compound  space group  theory  splitting of the top two valence bands [eV]
FrHg3Cl7  C2/m  r2SCAN+rVV10  0.00
Ag2P7  C2/m  r2SCAN  0.07
SrSe2  Pnma  r2SCAN+rVV10  0.30
KHgF2  Pm  r2SCAN  1.18
C12H8Cl2N4Pd  P21/c  r2SCAN+rVV10  0.00
C2H6N2O  P212121  r2SCAN+rVV10  0.00
BiAlSCl4  I-4  r2SCAN+rVV10  0.00
ThHfN2Se  P21/m  r2SCAN  0.50
LaSiBO5  P31  r2SCAN  0.48
BaCaMgTe3  Cmcm  r2SCAN+rVV10  0.02
CsNa2BSeS2  Pmmn  r2SCAN+rVV10  0.00
C12H9Cl3INO  P-1  r2SCAN+rVV10  0.17